Computed values

With r²SCAN, we obtain for orthorhombic ScRh<sub>4</sub>Si<sub>2</sub> (Pnma, No. 62) a second-order elastic constant C<sub>44</sub> of 130 GPa, a second-order elastic constant C<sub>55</sub> of 51.3 GPa and a second-order elastic constant C<sub>66</sub> of 92.9 GPa.
With r²SCAN, we obtain for Fe5Ni6Pd (Cmmm) a site-resolved magnetic moment (Pd) of 0.34 μB.
Calculations on SrIn6Sn4 (P-6m2) with r²SCAN yield an Im ε<sub>inter</sub> at ħω = 0.5 eV of 129, an Im ε<sub>inter</sub> at ħω = 0.75 eV of 104, an Im ε<sub>inter</sub> at ħω = 1 eV of 61, an Im ε<sub>inter</sub> at ħω = 1.25 eV of 53, an Im ε<sub>inter</sub> at ħω = 1.5 eV of 42 and an Im ε<sub>inter</sub> at ħω = 2 eV of 25.
Calculations on hexagonal Pt<sub>3</sub>In<sub>2</sub> (P6<sub>3</sub>/mmc, No. 194) with r²SCAN yield an average on-site harmonic force constant for platinum of 150 N/m and an average on-site harmonic force constant for indium of 130 N/m.
Calculations on D022 Pd<sub>3</sub>In with SCAN yield an electronic DOS in a window of about ±0.2 eV centered on the Fermi energy of 0.386 states/eV per atom and an average v<sub>F</sub> of 6.815 10⁵ m/s.
Calculations on Ta2Co3Al (P63/mmc) with r²SCAN yield a maximum on-site magnetic moment of 1.21 μB, a spontaneous magnetization of 0.24 T, a magnitude of the spin polarization at the Fermi level of 12 % and a ferromagnetic stabilization energy relative to the lowest competing magnetic order of -29 meV per magnetic atom.
Calculations on ScAl5N6 (P31m) with r²SCAN yield a heat of formation of -1.7 eV atom⁻¹.
With r²SCAN, we obtain for the (012) surface of Ti4MnN2 (Cmcm) a WF of 4.1 eV.
With r2SCAN with HSE06 band edges, we obtain for aluminum incorporated on the silicon sublattice (Al<sub>Si</sub>) in sinoite (disilicon dinitride oxide) (remark: further charges may be stable) a PL FWHM (300 K, electron capture, initial charge 0) of 0.74 eV.
Calculations on amorphous Si61Al15Mg13B11 oxynitride with 45% N with r2SCAN+rVV10 (remark: a learned potential made the glass) yield a longitudinal elastic wave speed of 8.03 km s⁻¹ and a transverse sound velocity of 4.63 km s⁻¹.
Calculations on orthorhombic AgBi<sub>2</sub>RuO<sub>8</sub> (Cmmm, No. 65) with r²SCAN yield a principal component of the electric field gradient at the ruthenium site of -5.11 ×10²¹ V/m², a Ru quadrupolar asymmetry parameter η<sub>Q</sub> of 0.67, a modulus of the ruthenium nuclear quadrupole coupling e²Qq/h of 56.9 MHz and a highest NQR transition frequency for Ru of 15.9 MHz.
Calculations on holes trapped by the film itself in amorphous La<sub>20</sub>Al<sub>20</sub>O<sub>60</sub> (site-averaged) with HSE (remark: this method failed its lab check; a learned potential made the glass) yield a Hubbard correlation energy U_eff of the center with charge +1 of -0.63 eV.
With r2SCAN+rVV10, we obtain for Im-3m Ta(110) on F-43m GaAs(110) (remark: this method failed a lab check: work of separation) a separation work of 2.74 J m⁻².
Calculations on the (001) surface plane of orthorhombic MgLa<sub>3</sub>Al (Cmcm, No. 63) (10.9-Å-thick slab) with PET-OMat-S (machine-learned potential) yield a γ<sub>surf</sub> of 0.7 J m⁻².
Calculations on the (001) surface plane of tetragonal CaNi<sub>2</sub>As<sub>2</sub> (I4/mmm, No. 139) (terminated by half a plane of Ca, with As beneath) with r²SCAN yield a direction-averaged surface stress (tensile positive) of 1.3 N/m.
With r²SCAN, we obtain for cubic Ba<sub>6</sub>PtIn<sub>2</sub>O (Fm-3m, No. 225) a spectral reflectance R(λ) at 450 nm of 31 %, a spectral reflectance R(λ) at 550 nm of 32 %, a spectral reflectance R(λ) at 633 nm of 34 % and a spectral reflectance R(λ) at 650 nm of 35 %.
With r2SCAN+U+rVV10, we obtain for rhombohedral Rb<sub>3</sub>Co<sub>2</sub>Cl<sub>8</sub> (R-3m, No. 166) a 4p-projected electron count per Rb site in the occupied bands of 6.0, an occupied Rb 4p band center relative to the Fermi level of -9.16 eV, a 3d-projected electron count per Co site in the occupied bands of 7.1, an occupied Co 3d band center relative to the Fermi level of -3.73 eV, a 3p-projected electron count per Cl site in the occupied bands of 5.6 and an occupied Cl 3p band center relative to the Fermi level of -1.88 eV.
Calculations on a neutral vacancy on the mercury sublattice (V<sub>Hg</sub>) (site 2 of 3) in trigonal Cd<sub>2</sub>Hg<sub>3</sub>ZnS<sub>6</sub> (P3m1, No. 156) (48-atom cell, chemical potentials of the pure elements) with GGA-PBEsol (remark: doubtful) yield a ΔE<sub>f</sub> of 2.4 eV.
With r2SCAN+rVV10, we obtain for monoclinic AgH<sub>4</sub>Te (C2/m, No. 12) an effective mass of electrons in the layer plane of 0.82 m_e, a conduction-band density-of-states effective mass of 1.6 m_e, an effective conduction band density of states (300 K) of 5.1e+19 per cm³, an energy distance from the lowest conduction band to the next of 0.90 eV, an effective mass (holes) of 0.42 m_e and an in-plane m<sub>h</sub>* of 0.29 m_e.
Calculations on monoclinic MnPtO<sub>4</sub> (P2<sub>1</sub>/c, No. 14) with r2SCAN+U yield an atomic volume of 10 Å^3/atom.
With r2SCAN+rVV10, we obtain for orthorhombic ZnBeTe<sub>2</sub> (Pmn2<sub>1</sub>, No. 31) a K/μ of 1.75, a longitudinal acoustic velocity of 4.25 km s⁻¹, a transverse acoustic velocity of 2.42 km s⁻¹, an average sound velocity of 2.69 km s⁻¹, a θ<sub>D</sub> of 274 K and a minimum lattice thermal conductivity of 0.59 W m⁻¹ K⁻¹.
With r²SCAN, we obtain for orthorhombic Ba<sub>8</sub>Zr<sub>3</sub>Ta<sub>4</sub>O<sub>24</sub> (Cmmm, No. 65) a heat of formation of -3.4 eV atom⁻¹.
With r²SCAN, we obtain for monoclinic CaLa<sub>2</sub>Ni<sub>4</sub>Al<sub>2</sub> (C2/m, No. 12) a modulus of the lanthanum nuclear quadrupole coupling e²Qq/h of 33.3 MHz, a highest NQR transition frequency for La of 7.12 MHz, a principal component of the electric field gradient at the aluminum site of 3.75 ×10²¹ V/m², an Al quadrupolar asymmetry parameter η<sub>Q</sub> of 0.30, a modulus of the aluminum nuclear quadrupole coupling e²Qq/h of 13.3 MHz and a highest NQR transition frequency for Al of 3.92 MHz.
Calculations on monoclinic Li<sub>2</sub>CeSc<sub>2</sub>Se<sub>6</sub> (C2/m, No. 12) with r²SCAN yield a principal component of the electric field gradient at the scandium site of 0.62 ×10²¹ V/m², a Sc quadrupolar asymmetry parameter η<sub>Q</sub> of 0.01, a modulus of the scandium nuclear quadrupole coupling e²Qq/h of 3.31 MHz and a highest NQR transition frequency for Sc of 0.710 MHz.